Simulation summary

DFT (r2SCAN) run on monoclinic Fe9Sn in No. 12 finished: ΔE_f = 0.03 eV atom⁻¹
DFT (r2SCAN) run on tetragonal MnCo5 in No. 123 finished: ΔE_f = -0.07 eV atom⁻¹
PET-OMat-S (machine-learned potential) run on monoclinic ordered Mg0.4Cd0.6S in No. 8 finished: ΔE_f = -0.96 eV atom⁻¹
DFT (r2SCAN) run on monoclinic Ag2Au3Ga in No. 15 finished: ΔE_f = -0.10 eV atom⁻¹
DFT (r2SCAN) run on tetragonal Co14Al in No. 136 finished: ΔE_f = 0.02 eV atom⁻¹
r²SCAN+rVV10 run on monoclinic Rb2ErInBr6 in No. 14 finished: ΔE_f = -1.82 eV atom⁻¹
DFT (r2SCAN) run on Mn3Fe3Sn2 in Pm (remark: doubtful: it includes the strain energy of another functional's geometry) finished: ΔE_f = 0.15 eV atom⁻¹
DFT (PBEsol) run on orthorhombic ZrCoZn in No. 63 finished: ΔE_f = -0.39 eV atom⁻¹